First-principles data

TaZnGaAl in I-4m2
functional: DFT-r2SCAN
minimum optical phonon frequency ω_min at the Γ point (imaginary modes negative): 109.2 1/cm
phonon-limited basal-plane resistivity at room temperature: 15.72 micro-ohm cm
phonon contribution to the c-axis resistivity at room temperature: 13.65 micro-ohm cm
dimensionless electron–phonon coupling λ_el-ph: 0.271
mean free path of electrons at room temperature: 11.06 nm

HfNb3Si2C6 in P3m1, on the lattice of HfTi3Si2C6
functional: DFT-r2SCAN
minimum optical phonon frequency ω_min at the Γ point (imaginary modes negative): 46.91 1/cm

NiCuAl2 in I-4m2
functional: MACE-MPA-0 (machine-learned potential)
minimum optical phonon frequency ω_min at the Γ point (imaginary modes negative): 154.3 1/cm

Hf2SiO in P63/mmc, +0.5% biaxial strain in the (0001) plane
functional: DFT-HSE06
minimum optical phonon frequency ω_min at the Γ point (imaginary modes negative): 59.30 1/cm

Zn4Se3Te in Pmm2, +5.4% shear strain between [100] and [001]
functional: DFT (LDA)
minimum optical phonon frequency ω_min at the Γ point (imaginary modes negative): 54.16 1/cm

Cs2GaF5 in P4/mmm
functional: PET-MAD-S 1.6 (machine-learned potential)
minimum optical phonon frequency ω_min at the Γ point (imaginary modes negative): 54.54 1/cm

NaLi2F3 in I4/mmm
functional: DFT-PBEsol
minimum optical phonon frequency ω_min at the Γ point (imaginary modes negative): -54.46 1/cm
one-third of the trace of the high-frequency dielectric tensor: 1.945
static refractive index n(0) averaged over directions: 1.395
birefringence (n_e − n_o): 0.004

K3Cu3P2 in R-3m, pressure: 2 GPa
functional: PET-OMat-S+D3(BJ) (machine-learned potential)
minimum optical phonon frequency ω_min at the Γ point (imaginary modes negative): 95.10 1/cm

La2Se3 (lanthanum(III) selenide) in R-3c
functional: DFT-PBEsol
minimum optical phonon frequency ω_min at the Γ point (imaginary modes negative): 44.10 1/cm
one-third of the trace of the high-frequency dielectric tensor: 6.917
static refractive index n(0) averaged over directions: 2.630
birefringence (n_e − n_o): -0.037

TaNbAs2 in Imm2
functional: DFT (LDA)
minimum optical phonon frequency ω_min at the Γ point (imaginary modes negative): 136.3 1/cm

ScTa2Al4 in I4/mmm
functional: DFT-PBEsol
minimum optical phonon frequency ω_min at the Γ point (imaginary modes negative): 126.0 1/cm

Zr2AgIn in P4/mmm
functional: DFT-PBEsol
minimum optical phonon frequency ω_min at the Γ point (imaginary modes negative): 96.35 1/cm

Co2B (dicobalt boride) in I4/mcm, +1.6% (001) biaxial strain
functional: DFT-HSE06
minimum optical phonon frequency ω_min at the Γ point (imaginary modes negative): -616.5 1/cm

CdO (cadmium oxide) in R3m
functional: DFT-PBEsol
minimum optical phonon frequency ω_min at the Γ point (imaginary modes negative): 41.59 1/cm
lattice thermal conductivity at room temperature, averaged over x, y and z: 11.34 W/m·K
phonon thermal conductivity perpendicular to the c-axis at room temperature: 11.29 W/m·K
phonon thermal conductivity along the c-axis at room temperature: 11.42 W/m·K
mean κ_lat of the monoisotopic crystal at room temperature: 11.76 W/m·K

BiSbSe3 in P21/m
functional: DFT-r2SCAN
minimum optical phonon frequency ω_min at the Γ point (imaginary modes negative): 24.41 1/cm

CaLa2TiO6 in R3
functional: DFT-PBEsol
minimum optical phonon frequency ω_min at the Γ point (imaginary modes negative): 88.30 1/cm
one-third of the trace of the high-frequency dielectric tensor: 5.115
static refractive index n(0) averaged over directions: 2.262
birefringence (n_e − n_o): -0.077

Cs2Li4Br5Cl in I-42m, pressure: 1.5 GPa
functional: PET-OMat-S+D3(BJ) (machine-learned potential)
minimum optical phonon frequency ω_min at the Γ point (imaginary modes negative): 56.97 1/cm

ZnP2 (zinc diphosphide) in P-3m1, fixed HgP2 cell
functional: rVV10
minimum optical phonon frequency ω_min at the Γ point (imaginary modes negative): -37.57 1/cm

MnFe2Ru in I4/mmm
functional: DFT-r2SCAN
minimum optical phonon frequency ω_min at the Γ point (imaginary modes negative): 107.5 1/cm

HfCuSi2 in P4/nmm, +2.4% biaxial strain in the (001) plane
functional: DFT-PBEsol
minimum optical phonon frequency ω_min at the Γ point (imaginary modes negative): 103.6 1/cm

MnRh5Ag2 in I4/mmm
functional: DFT-PBEsol
remark: not the ground state
minimum optical phonon frequency ω_min at the Γ point (imaginary modes negative): 106.0 1/cm

Ir2AgAuSn8 in I4/mmm
functional: DFT-PBEsol
minimum optical phonon frequency ω_min at the Γ point (imaginary modes negative): 57.61 1/cm

HfO2 (hafnium oxide) in P42/nmc, strained +5.4% in shear between [001] and [110]
functional: DFT-r2SCAN
minimum optical phonon frequency ω_min at the Γ point (imaginary modes negative): 82.68 1/cm

PbHgSe2 in P-3m1
functional: PET-OMAD-S (machine-learned potential)
minimum optical phonon frequency ω_min at the Γ point (imaginary modes negative): 44.20 1/cm

tetragonal LiYO2 in I41/amd
functional: DFT-PBEsol
minimum optical phonon frequency ω_min at the Γ point (imaginary modes negative): 29.96 1/cm
one-third of the trace of the high-frequency dielectric tensor: 3.838
static refractive index n(0) averaged over directions: 1.959
birefringence (n_e − n_o): 0.015

MgIn2SnAs4 in I-42m, +1% (001) biaxial strain
functional: DFT-r2SCAN
minimum optical phonon frequency ω_min at the Γ point (imaginary modes negative): 61.97 1/cm

SiRu2O6 in P-31m
functional: DFT-r2SCAN
minimum optical phonon frequency ω_min at the Γ point (imaginary modes negative): 125.9 1/cm

Au3CuAg2 in C2/m, +3% uniaxial strain parallel to [010]
functional: PET-MAD-S 1.6 (machine-learned potential)
minimum optical phonon frequency ω_min at the Γ point (imaginary modes negative): 57.72 1/cm

GdVO4 (gadolinium vanadate) in P4/nbm, -1% uniaxial strain parallel to [110]
functional: DFT-PBEsol
minimum optical phonon frequency ω_min at the Γ point (imaginary modes negative): 102.9 1/cm

BSe (boron monoselenide) in Fmm2
functional: SevenNet-0+D3(BJ) (machine-learned potential)
remark: doubtful: it relaxed to a cell whose proportions differ from the given one's by over 8%
minimum optical phonon frequency ω_min at the Γ point (imaginary modes negative): 82.81 1/cm

BaMg2Cu in R3m
functional: MACE-MPA-0 (machine-learned potential)
minimum optical phonon frequency ω_min at the Γ point (imaginary modes negative): 62.10 1/cm

HfZn5 in Cmmm
functional: DFT-r2SCAN
minimum optical phonon frequency ω_min at the Γ point (imaginary modes negative): 91.68 1/cm